{"formula": "EuCrO4(OH)", "sg": "P21/c", "xc": "r²SCAN", "dE_g/dP [meV/GPa]": 20.8, "calculated band-gap deformation potential dE_g/d ln V [eV]": -1.05, "fractional change in magnetic moment per fractional change in volume": 0.07, "bulk modulus B [GPa]": 50.5}
{"formula": "Zn2Sn2AsP3", "sg": "#5", "xc": "r²SCAN", "dE_g/dP [meV/GPa]": 73.4, "calculated band-gap deformation potential dE_g/d ln V [eV]": -5.18, "calculated hydrostatic deformation potential of the lowest direct gap (dE/d ln V) [eV]": -5.18, "bulk modulus B [GPa]": 70.7}
{"formula": "thiospinel ZnCo2S4", "xc": "r²SCAN", "dE_g/dP [meV/GPa]": -9.0, "calculated band-gap deformation potential dE_g/d ln V [eV]": 1.05, "bulk modulus B [GPa]": 117}
{"formula": "KSrBe2(BO3)2F", "sg": "#176", "xc": "r²SCAN", "dE_g/dP [meV/GPa]": 44.6, "calculated band-gap deformation potential dE_g/d ln V [eV]": -4.42, "calculated hydrostatic deformation potential of the lowest direct gap (dE/d ln V) [eV]": -4.14, "bulk modulus B [GPa]": 99.0}
{"formula": "SrGa2Se4", "sg": "#97", "xc": "r2SCAN+rVV10", "dE_g/dP [meV/GPa]": -19.3, "calculated band-gap deformation potential dE_g/d ln V [eV]": 0.68, "calculated hydrostatic deformation potential of the lowest direct gap (dE/d ln V) [eV]": 0.16, "bulk modulus B [GPa]": 35.3}
{"formula": "Ba2NdNbO6", "sg": "#225", "xc": "r²SCAN", "remark": "4f levels left out", "dE_g/dP [meV/GPa]": 19.4, "calculated band-gap deformation potential dE_g/d ln V [eV]": -2.74, "calculated hydrostatic deformation potential of the lowest direct gap (dE/d ln V) [eV]": -2.55, "bulk modulus B [GPa]": 141}
{"formula": "Na2MgCl4", "sg": "#55", "xc": "r²SCAN", "dE_g/dP [meV/GPa]": 124, "calculated band-gap deformation potential dE_g/d ln V [eV]": -3.70, "calculated hydrostatic deformation potential of the lowest direct gap (dE/d ln V) [eV]": -3.76, "bulk modulus B [GPa]": 29.9}
{"formula": "P2TeS6", "sg": "#146", "xc": "r2SCAN+rVV10", "dE_g/dP [meV/GPa]": -37.9, "calculated band-gap deformation potential dE_g/d ln V [eV]": 0.72, "calculated hydrostatic deformation potential of the lowest direct gap (dE/d ln V) [eV]": 0.27, "bulk modulus B [GPa]": 18.9}